YSc2InN4 (R3m); DFT-PBE; unit cell volume (hexagonal axes, Z = 3) 303.7 Å³
O12 Sc1 Y7 (C2/c); r2SCAN0; cell volume 1150 Å³; number of atoms in the cell 80; volume per atom 14.37 Å³
Al1 In5 N6 (P-4m2); GFN1-xTB (tight binding); unit cell volume 196.8 Å³; number of formula units Z 1
Ba1 Nb2 O8 Sr2 (R3m); DFT (r2SCAN); unit cell volume (hexagonal axes, 39 atoms) 639.2 Å³